Calculated properties

* orthorhombic Cs3FeSe3 (space group Cmce, No. 64): r2SCAN+rVV10 distance to the next valence band of its spin 0.00 eV
* tetragonal Rb2VCl4 (space group I4/mmm, No. 139): r2SCAN+U+rVV10 distance to the next valence band of its spin 0.00 eV
* cubic Rb2CuFeCl6 (space group Fm-3m, No. 225): r2SCAN+U distance to the next valence band of its spin 0.22 eV
* Cs3TlV2Br9 (space group C2/m): r2SCAN+U+rVV10 distance to the next valence band of its spin 0.45 eV
* orthorhombic CaMnGeO4 (space group Pnma, No. 62): r2SCAN+U distance to the next valence band of its spin 0.00 eV
* monoclinic NaUI6 (space group C2, No. 5): r2SCAN+U distance to the next valence band of its spin 0.03 eV
* monoclinic Lu5Ru2O12 (space group C2/m, No. 12): r²SCAN distance to the next valence band of its spin 0.30 eV
* K2NiPd2O6 (space group C2/m): r2SCAN+U distance to the next valence band of its spin 0.00 eV